DFT results

When Zr3PdPt2In2Al (Amm2) is calculated with DFT-r2SCAN, the volume-normalised absorption cross-section of a small spherical particle in water over 400–700 nm is 13 μm²/μm³ and the volume-normalised absorption cross-section of a small spherical particle in water over 700–1350 nm is 3.8 μm²/μm³.
We ran DFT-r2SCAN on GdMgNi4 (F-43m) and found that its EFG tensor eigenvalue V_zz for Gd is 0.00 ×10²¹ V/m², its EFG tensor eigenvalue V_zz for Mg is 0.00 ×10²¹ V/m², its EFG tensor eigenvalue V_zz for Ni is -2.16 ×10²¹ V/m², its EFG asymmetry parameter η at the Ni site is 0.00, its magnitude of e²qQ/h at the Ni site is 8.45 MHz and its highest zero-field quadrupole resonance frequency of the Ni nuclei is 4.23 MHz.
We ran HSEsol+SOC on Ti2Au2AlTl (P-4m2) and found that its calculated direct band gap is 0.819 eV, its directional harmonic mean hole mass ⟨1/m_h*⟩⁻¹ is 1.060 mₑ, its Hill shear modulus is 54.65 GPa, its polycrystalline Young's modulus (Hill) is 144.7 GPa, its stiffness matrix element C11 is 221.1 GPa and its stiffness matrix element C12 is 79.38 GPa.
When AlSiAsS (P3m1) is calculated with r2SCAN+rVV10, the rms displacement of S along c at 298 K is 0.127 angstrom and the rms thermal displacement of S atoms normal to the c axis at 298 K is 0.092 angstrom.
When BiWO4 (P2_1) is calculated with r2SCAN+U, the shear modulus G is 65 GPa and the Young's modulus E is 167 GPa.
When Sr2ScRh4Sb3 (P-4m2) is calculated with DFT-r2SCAN, the shear modulus G is 36.8 GPa, the Young's modulus E is 98.6 GPa, the transverse contraction ratio is 0.34, the ρ_calc is 7.63 g/cc, the bulk modulus (K) is 103 GPa and the universal anisotropy is 0.17.
We ran DFT-r2SCAN on Y2MnS4 (Cmc2_1) and found that its formation energy from the elements is -2.00 eV per atom.
We ran DFT-r2SCAN on SrAu2InGa (P4/nmm) and found that its plasma energy ħω_p is 5.07 eV, its rms band velocity at the Fermi level is 7.38 ×10⁵ m/s, its product of electrical resistivity ρ and carrier mean free path λ is 14.5 ×10⁻¹⁶ Ω m², its smallest intraband plasma frequency is 3.29 eV, its largest intraband plasma frequency is 5.75 eV and its resistivity–mean free path product along the best axis is 11.1 ×10⁻¹⁶ Ω m².
We ran r2SCAN+rVV10 on C4H12ORe (C2/c) and found that its number of 2p electrons per oxygen atom in filled states is 4.6 and its centre of gravity of the occupied O 2p states with respect to the top of the valence band is -3.78 eV.
We ran r2SCAN shifted to the HSE06 gap on Ra3Cr2H12 (P-3m1) and found that its index of refraction at 589 nm for light polarized perpendicular to the c-axis is 1.93 and its n (E ∥ c, λ = 589 nm) is 1.91.
When Ta5Mn (P4/mmm) is calculated with DFT-r2SCAN, the intensity reflection coefficient at 450 nm is 53 %, the intensity reflection coefficient at 550 nm is 55 %, the intensity reflection coefficient at 633 nm is 57 % and the intensity reflection coefficient at 650 nm is 57 %.
When ordered Sn0.5Ge0.25Si0.25 (I-42d) is calculated with DFT-r2SCAN, the B/G is 1.50, the P-wave velocity V_P is 4.71 km s⁻¹, the speed of sound (transverse waves) is 2.80 km s⁻¹, the mean sound velocity v_m is 3.10 km s⁻¹, the Debye temperature is 304 K and the κ_ph,min is 0.62 W/(m·K).
We ran r2SCAN+rVV10 on NaTlSn2Se4 (P2/m) and found that its formation energy from the elements is -0.62 eV per atom.
We ran DFT-PBEsol on Pb4Mg2S3Se3 (C2/m) (on the lattice of Pb4Cd2S3Se3) (remark: without LO-TO splitting) and found that its highest-frequency Γ mode without LO–TO splitting is 231 1/cm.
When RaSn2O2(OH)2 (P2_1/m) is calculated with r2SCAN+rVV10, the atomic volume is 16.9 Å^3/atom.
We ran DFT-HSE06 on NaAlPH (P3m1) and found that its calculated band gap E_g is 3.03 eV.